DFT results

## Pd$_7$AlGe$_2$ (I4/mmm)
r2SCAN meta-GGA results
minimum Pd–Ge interatomic distance: 2.48 Å
minimum Pd–Al interatomic distance: 2.74 Å
NN Pd–Pd separation: 2.74 Å

## Nb$_2$VPd (P4/mmm)
r2SCAN meta-GGA results
minimum Nb–V interatomic distance: 2.69 Å
minimum Nb–Pd interatomic distance: 2.83 Å

## BaRh$_3$BAs (Cmcm)
r2SCAN meta-GGA results
minimum Rh–B interatomic distance: 2.03 Å
minimum Rh–As interatomic distance: 2.44 Å
minimum Ba–Rh interatomic distance: 2.99 Å

## Na$_2$LaCeSe$_4$ (P2/m)
r2SCAN+rVV10 results
minimum Ce–Se interatomic distance: 2.98 Å
minimum La–Se interatomic distance: 3.00 Å
minimum Na–Se interatomic distance: 3.05 Å